Calculated properties

Formula & Symmetry & Functional & Remark & Result \\
\hline
BaSr2SnO & P4/mmm & PET-OMAD-S (machine-learned potential) & - & conventional cell volume (Z = 1) 141.4 Å³ \\
Pd3ZnO4 & Pm-3n & GGA-PBE & - & conventional cell volume 189.9 Å³; number of atoms in the cell 16 \\
Sr4As2O & P21/m & r²SCAN+rVV10 & - & conventional cell volume (14 atoms) 411.7 Å³ \\
WC-type tantalum monoarsenide & - & GGA-PBE & - & conventional cell volume 35.25 Å³; number of formula units Z 1; volume per atom 17.62 Å³ \\
NbV3C4 & Pm-3m & rev-vdW-DF2 & - & conventional cell volume 76.49 Å³; number of formula units Z 1 \\
GeSi7 & P-43m & HSE06 & - & conventional cell volume 163.5 Å³; number of formula units Z 1; volume per atom 20.44 Å³ \\
Sn3GeTe4 & Pm-3m & r²SCAN & - & conventional cell volume (8 atoms) 246.3 Å³; volume per atom 30.79 Å³ \\
MgTaNi2 & P4/mmm & OFR2 & - & conventional cell volume (Z = 1) 58.32 Å³ \\
Sn2SSe3 & Pm & MACE-MPA-0+D3(BJ) (machine-learned potential) & - & conventional cell volume 148.8 Å³; number of formula units Z 1 \\
MgIrZn2 & Fmmm & GGA-PBEsol & - & conventional cell volume 227.4 Å³; number of atoms in the cell 16 \\
ruthenium metal & Fm-3m & GGA-PBE & - & conventional cell volume (4 atoms) 55.41 Å³ \\
zinc-blende InSb & F-43m & GGA-PBE & - & conventional cell volume (Z = 4) 295.7 Å³ \\
Ba2LiO2F & R-3m & GGA-PBEsol & - & conventional cell volume (hexagonal axes) 377.2 Å³; number of atoms in the cell 18; volume per atom 20.95 Å³ \\
Ta4Ge3C & Pm & GGA-PBEsol & - & conventional cell volume (8 atoms) 127.4 Å³; volume per atom 15.93 Å³ \\
HfPd3Au2 & Cmmm & HSE12 & - & conventional cell volume 196.7 Å³; number of atoms in the cell 12 \\
Ba2HfMnO6 & Fm-3m & HISS & not the ground state & conventional cell volume (40 atoms) 512.9 Å³; volume per atom 12.82 Å³ \\